Calculated properties

In$_{5}$GaAlN$_{7}$ (space group R3m) was studied in GGA-PBEsol, where its unit cell volume (hexagonal axes, 42 atoms) equals 483.3 Å³ and its volume per atom equals 11.51 Å³.
Within WC, La$_{2}$InAl (space group P4/mmm) is found to have a unit cell volume (4 atoms) of 114.2 Å³.
CuTe$_{2}$I (space group P2$_{1}$/c) was studied in r²SCAN+rVV10, where its unit cell volume equals 501.6 Å³, its number of atoms in the cell equals 16 and its volume per atom equals 31.35 Å³.
Ba$_{2}$Au$_{3}$ (space group R-3m) was studied in GGA-PBEsol, where its unit cell volume (hexagonal axes, Z = 3) equals 455.8 Å³.
Within GGA-PBE, HfSn$_{3}$S$_{8}$ (space group P-4m2) is found to have a unit cell volume of 280.9 Å³ and a number of atoms in the cell of 12.
Rb$_{2}$CdSnBr$_{6}$ (space group R-3) was studied in r²SCAN+rVV10, where its unit cell volume (hexagonal axes) equals 1031 Å³ and its number of atoms in the cell equals 30.
Within HSE, SrPt$_{2}$P$_{2}$ (space group I4/mmm) is found to have a unit cell volume (10 atoms) of 176.4 Å³.
silicon dioxide (space group Ima2) was studied in non-SCC DFTB (tight binding), where its unit cell volume (Z = 8) equals 402.5 Å³ and its volume per atom equals 16.77 Å³.
Rb3Ni3PtO8 (space group R-3c) was studied in r²SCAN+U, where its unit cell volume (hexagonal axes) equals 1218 Å³ and its number of atoms in the cell equals 90.
Within r²SCAN, YPd$_{2}$Be$_{2}$ (space group I4/mmm) is found to have a unit cell volume (10 atoms) of 150.8 Å³.
H4MnO2Br2 (space group C2/m) was studied in GGA-PBEsol (remark: not the ground state), where its unit cell volume equals 260.9 Å³ and its number of formula units Z equals 2.
Within r²SCAN, W$_{3}$Ge (space group P4/mmm) is found to have a unit cell volume of 61.95 Å³, a number of atoms in the cell of 4 and a volume per atom of 15.49 Å³.
beryllium telluride (space group R3m) was studied in r²SCAN, where its unit cell volume (hexagonal axes, 18 atoms) equals 407.3 Å³.
Within HSE, Mg$_{2}$Zr$_{3}$O$_{8}$ (space group C2/m) is found to have a unit cell volume of 335.6 Å³, a number of formula units Z of 2 and a volume per atom of 12.91 Å³.
Ni$_{2}$AlSi$_{3}$ (space group I-42d) was studied in r²SCAN, where its unit cell volume equals 317.8 Å³, its number of formula units Z equals 4 and its volume per atom equals 13.24 Å³.
MgZr4N6 (space group C2/m) was studied in r²SCAN, where its unit cell volume equals 281.4 Å³ and its number of formula units Z equals 2.
Zn$_{2}$Sn$_{2}$P$_{3}$Sb (space group C2) was studied in MACE-MPA-0 (machine-learned potential), where its unit cell volume equals 404.1 Å³ and its number of formula units Z equals 2.
Within GGA-PBEsol, CuNb$_{2}$S$_{6}$ (space group P-1) is found to have a unit cell volume (Z = 1) of 188.3 Å³ and a volume per atom of 20.92 Å³.
Within r²SCAN, HfZr$_{5}$GaSb$_{2}$ (space group Amm2) is found to have a unit cell volume of 393.6 Å³ and a number of atoms in the cell of 18.
zinc metaborate (space group I-4) was studied in r²SCAN+U, where its unit cell volume equals 116.1 Å³ and its number of formula units Z equals 2.
Within GGA-PBE, LiYFe (space group Pnma) is found to have a unit cell volume of 468.2 Å³ and a number of formula units Z of 8.
Within GGA-PBEsol, Y$_{4}$S$_{3}$O$_{4}$ (space group Amm2) is found to have a unit cell volume of 361.4 Å³ and a number of atoms in the cell of 22.
TaTiW$_{2}$ (space group Fm-3m) was studied in r²SCAN, where its unit cell volume equals 262.8 Å³ and its number of atoms in the cell equals 16.
GaTi3O6 (space group C2/m) was studied in r²SCAN+U, where its unit cell volume (Z = 16) equals 1978 Å³ and its volume per atom equals 12.36 Å³.
CsRb$_{4}$Cl$_{5}$ (space group Immm) was studied in HSE12s, where its unit cell volume equals 757.0 Å³, its number of formula units Z equals 2 and its volume per atom equals 37.85 Å³.
Within r²SCAN+rVV10, Zr$_{2}$AsS$_{2}$ (space group R-3m) is found to have a unit cell volume (hexagonal axes, Z = 3) of 327.3 Å³.
SnPtSe$_{4}$ (space group P-3m1) was studied in LDA (remark: doubtful: it relaxed to a cell whose proportions differ from the given one's by over 8%), where its unit cell volume (Z = 1) equals 131.0 Å³.
C17H10N5O8Te4 (space group P-1) was studied in r²SCAN+D3(BJ), where its unit cell volume equals 1124 Å³ and its number of atoms in the cell equals 88.
NaAl11O17 (space group P63/mmc) was studied in HSE, where its unit cell volume equals 610.7 Å³ and its number of formula units Z equals 2.
Within GGA-PBEsol, Zn3InAlS6 (space group R3) is found to have a unit cell volume (hexagonal axes) of 692.4 Å³ and a number of atoms in the cell of 33.
Within r²SCAN+rVV10, beryllium selenide (space group P6$_{3}$/mmc) is found to have a unit cell volume of 58.99 Å³, a number of atoms in the cell of 4 and a volume per atom of 14.75 Å³.
ZnFeInO$_{4}$ (space group P2$_{1}$/m) was studied in r²SCAN+U, where its unit cell volume equals 166.3 Å³ and its number of atoms in the cell equals 14.